Simulation summary

When monoclinic C$_{5}$H$_{11}$NO$_{2}$S (space group C2/c) is calculated with r²SCAN+rVV10, the quadrupole coupling size (S) is 45.2 MHz and the highest NQR line (S) is 23.9 MHz.
We ran r²SCAN on tetragonal Y-Ru-Pd compound Y$_{2}$RuPd (space group P4/mmm) and found that its field gradient Vzz (Y) is 2.64 ×10²¹ V/m², its field gradient's asymmetry (Y) is 0.40, its field gradient Vzz (Ru) is -5.60 ×10²¹ V/m², its field gradient's asymmetry (Ru) is 0.00, its quadrupole coupling size (Ru) is 62.3 MHz and its highest NQR line (Ru) is 18.7 MHz.
We ran r²SCAN+U on monoclinic ferrous dititanate (space group C2/c) and found that its mean Bader basin volume (Fe) is 9.4 Å³, its mean Bader basin volume (Ti) is 7.0 Å³ and its mean Bader basin volume (O) is 12.6 Å³.
We ran r²SCAN on the (001) surface of orthorhombic EuNi$_{2}$P$_{4}$ (europium nickel phosphide) (space group Fddd) (Eu termination above 2 P and, on the other side, 2 P termination above Ni) and found that its mean surface energy is 0.97 J/m² and its mean tensile surface stress averaged over directions is -1.0 N/m.
When orthorhombic K$_{2}$LiGaAs$_{2}$ (potassium lithium gallium arsenide) (space group Cmce) is calculated with r²SCAN, the net magnetic moment is 0.00 μB per atom.
We ran r²SCAN+rVV10 on GeTeSe (space group Pmm2) and found that its exfoliation energy is 22.9 meV/Å², its exfoliation energy is 111 meV/atom, its layer states at Fermi level is 0.29 per eV per atom, its layer band overlap is 0.08 eV and its layer step in vacuum level is 0.52 eV.
We ran GGA-PBEsol on the (001) surface of monoclinic Hf$_{2}$V$_{2}$C$_{3}$ (hafnium vanadium carbide) (space group C2/m) (10.0 Å film) and found that its net magnetic moment is 0.16 μB per atom.
When Y2In2Se5S (space group Cm) is calculated with r²SCAN+D3(BJ), the theoretical band gap is 0.81 eV.
When monoclinic Li$_{4}$CuOsO$_{6}$ (lithium copper osmium oxide) (space group C2) is calculated with r²SCAN+U, the electrons per atom (filled shells, Cu 3d) is 9.2, the band centre from the valence band top (filled shells, Cu 3d) is -3.82 eV, the electrons per atom (filled shells, Os 5d) is 5.1, the band centre from the valence band top (filled shells, Os 5d) is -5.34 eV, the electrons per atom (filled shells, O 2p) is 5.1 and the band centre from the valence band top (filled shells, O 2p) is -3.66 eV.
We ran r²SCAN on monoclinic Si$_{6}$B$_{7}$P$_{7}$H$_{36}$ (space group P2) and found that its net magnetic moment is 0.00 μB per atom.
We ran r²SCAN+U on Li4MnOF5 (space group C2/m) and found that its electron density of states mass is 5.3 m_e, its effective density of conduction states at 300 K is 3e+20 per cm³, its distance to the next conduction band of its spin is 2.17 eV, its hole mass is 5.6 m_e, its hole density of states mass is 5.5 m_e and its effective density of valence states at 300 K is 3.2e+20 per cm³.
When CaMg2AsP (space group P3m1) is calculated with r²SCAN, the largest longitudinal e is 0.07 C/m², the largest longitudinal d is 0.8 pC/N, the largest shear d is 1.5 pC/N, the size of hydrostatic d is 0.4 pC/N, the largest longitudinal g is 6.6 mV m/N and the largest thickness coupling k2 is 0.0 %.
We ran r²SCAN on orthorhombic KAg$_{3}$O$_{2}$ (potassium silver oxide) (space group Ibam) and found that its volume is 18.1 Å³ per atom.
When Pd6CuGa5 (space group P2/m) is calculated with r²SCAN, the electrons per atom (filled shells, Ga 4p) is 2.2 and the band centre from the Fermi level (filled shells, Ga 4p) is -4.26 eV.
When monoclinic Mn$_{2}$F$_{5}$ (manganese fluoride) (space group C2/c) is calculated with r²SCAN+U, the mean Bader charge (Mn) is 1.89 e and the mean Bader charge (F) is -0.76 e.
When Rh2Ir (space group I4/mmm) is calculated with r²SCAN, the resistivity times mean free path along worst axis is 4.79 ×10⁻¹⁶ Ω m².